formula & functional & remark & metal gate effective work function [eV] \\
\hline
FeNb gate on amorphous ZrO2 & DFT (r2SCAN) & a learned potential made the glass; this method failed a lab check: effective work function on HfO₂ & 3.985 \\